MS-PBEl predicts that HfTiVN3 (P3m1) has a unit cell volume of 59.97 Å³ and a number of formula units Z of 1. MACE-MPA-0 (machine-learned potential) predicts that Al7AsSb6 (I-4m2) has a volume of the unit cell (Z = 2) of 808.6 Å³. r²SCAN predicts that MnCuAu (Pnma) has a unit-cell volume (12 atoms) of 176.8 Å³ and a volume per atom of 14.73 Å³. r2SCAN+rVV10 gives TlCaTeI (R3m) a unit-cell volume (hexagonal axes, 12 atoms) of 446.0 Å³. GGA-PBEsol predicts that PdAuAg6In4 (Cm) has a unit-cell volume (Z = 2) of 431.3 Å³ and a volume per atom of 17.97 Å³. r²SCAN predicts that NaSrSb (F-43m) has a conventional cell volume (Z = 4) of 445.9 Å³ and a volume per atom of 37.16 Å³. r²SCAN gives TiAuGa (F-43m) a unit-cell volume of 221.5 Å³, a number of atoms in the cell of 12 and a volume per atom of 18.46 Å³. revTPSS gives BaTiO3 (Amm2) a unit cell volume (10 atoms) of 128.5 Å³ and a volume per atom of 12.85 Å³. r²SCAN predicts that GaGe (F-43m) has a conventional cell volume (8 atoms) of 186.1 Å³. rev-vdW-DF2 gives NaCeP2Se6 (P2_1/c) a cell volume of 1010 Å³, a number of formula units Z of 4 and a volume per atom of 25.26 Å³. PET-OMat-S (machine-learned potential) predicts that Cd2Pb2P3Sb (C2) has a cell volume V of 482.3 Å³ and a number of atoms in the cell of 16. r2SCAN+rVV10 predicts that NaInZrSe3 (P2_1/m) has a cell volume of 300.5 Å³ and a number of atoms in the cell of 12. PET-OMat-S (machine-learned potential) gives HfRuCoNi (F-43m) a unit cell volume (Z = 4) of 226.6 Å³ and a volume per atom of 14.16 Å³. SevenNet-0 (machine-learned potential) predicts that Y3AlO6 (R3) has a volume of the unit cell (hexagonal axes, 30 atoms) of 391.7 Å³. r²SCAN predicts that SnSi7 (P-4m2) has a conventional cell volume of 173.6 Å³ and a number of formula units Z of 1. r²SCAN predicts that UAu4Zn2 (I4/mmm) has a unit-cell volume (Z = 2) of 258.3 Å³.